First-principles data

GGA-PBEsol predicts that tetragonal CaCu2O4 in No. 88 has a unit cell volume (Z = 4) of 303.2 Å³.